| Compound | Space group | Case | Functional | Remark | Result |
|---|---|---|---|---|---|
| BaCu₆As₂ | P4/mmm, No. 123 | - | r2SCAN | - | electrons per atom (filled shells, As 4p) 4.4; band centre from the Fermi level (filled shells, As 4p) -3.27 eV |
| Sr₂Ti₆O₁₁N₂ | Cm, No. 8 | - | r2SCAN | - | elastic constant (C44) 80.4 GPa; elastic constant (C55) 49.2 GPa; elastic constant (C66) 60.0 GPa; elastic constant (C15) 4.5 GPa; elastic constant (C25) 5.1 GPa; elastic constant (C35) 20.8 GPa |
| YPSe3S | P-1 | - | r2SCAN+rVV10 | - | rms displacement along one axis at 0 K (Y) 0.046 Å; rms displacement along one axis at 0 K (P) 0.049 Å; rms displacement along one axis at 0 K (Se) 0.048 Å; rms displacement along one axis at 0 K (S) 0.057 Å |
| Nb₂PS₁₀ | P2₁2₁2, No. 18 | - | r2SCAN+rVV10 shifted to the HSE06 gap | - | refractive index at 589 nm (along a) 2.80; refractive index at 589 nm (along b) 2.46; refractive index at 589 nm (along c) 2.46 |
| α-alane (AlH₃) | - | - | vdW-DF-C09 | - | hole mass (harmonic mean over directions) 1.087 m_e |
| Co2Pt2NiRh2 | Pm | - | PBEsol | - | density 14.21 g/cm³; mean distance to the nearest neighbour 2.547 Å; lattice constant a 4.580 Å; lattice constant b 2.647 Å; lattice constant c 14.97 Å; β of the conventional cell 95.87 ° |
| Ca₃Cr₂O₈ | C2, No. 5 | - | r2SCAN+U | - | gap slope with pressure -4.6 meV/GPa; theoretical gap slope with log volume 0.46 eV; theoretical least direct gap slope with log volume -0.01 eV; log moment slope with log volume 0.19; hydrostatic bulk modulus 99.3 GPa |
| Cs₄TlCl₆ | P4/mnc, No. 128 | - | HSE06 | - | theoretical least direct gap 0.90 eV |
| amorphous Ta64Hf29La7 oxide | - | - | r2SCAN with HSE06's shift | a learned potential made the glass | theoretical Tauc gap 4.82 eV; refractive index at 633 nm 2.099 |
| Ir₃Mg₄ | R-3m, No. 166 | cell parameters taken from Ir₃In₄ | PBEsol | - | density of states within about 0.2 eV of the Fermi level 1.008 states/eV per atom |
| CaAu₂SnS₄ | I222, No. 23 | positive charge carriers (holes) | r2SCAN + spin-orbit coupling | - | highest power factor over relaxation time (300 K) 4.1 ×10¹⁰ W/(m K² s); highest power factor over relaxation time (600 K) 11 ×10¹⁰ W/(m K² s); highest power factor over relaxation time (900 K) 18 ×10¹⁰ W/(m K² s) |
| Co₂NpCl₈ | C2/c, No. 15 | - | r2SCAN+U+rVV10 | - | mean Bader basin volume (Co) 10.7 Å³; mean Bader basin volume (Np) 17.9 Å³; mean Bader basin volume (Cl) 26.7 Å³ |
| MgZr₄InC₂ | P-6m2, No. 187 | - | HSEsol | - | theoretical band gap 0.0 eV |
| Mg3Pb4S7 | R-3m | +1.5% uniaxial strain along [0001] | r2SCAN | - | lowest optical phonon at the zone centre (negative if imaginary) 29.87 cm⁻¹ |
| C13H15ClO7 | P1 | - | r2SCAN+rVV10 | - | electrons per atom (filled shells, Cl 3p) 5.2; band centre from the valence band top (filled shells, Cl 3p) -3.61 eV |
| SrNiN | Pnma | - | HSE06 | - | theoretical least direct gap 1.05 eV |